Simulation summary

Na2MnSiO4 (Pc) by r²SCAN+U and HSE06 -> maximum TSM electromechanical coupling k² 17.9 %, maximum effective transverse piezoelectric coefficient e31,f 0.87 C/m², energy harvesting figure of merit in the optimum orientation 12.8 GPa